Ir₃CuN (Pm3̄m) by r2SCAN meta-GGA => volume of the conventional unit cell 64.82 Å³, number of formula units Z 1, volume per atom 12.96 Å³
Sr2GeSe4 (Ama2) by PET-OMAD-S (machine-learned potential) => cell volume 788.1 Å³, number of atoms in the cell 28, volume per atom 28.15 Å³
MgAl₂ZrO₆ (P4/mmm) by PET-OMat-S+D3(BJ) (machine-learned potential) => volume of the unit cell 95.56 Å³, number of atoms in the cell 10
fluorite CaF₂ by vdW-DF-cx => unit cell volume (12 atoms) 161.4 Å³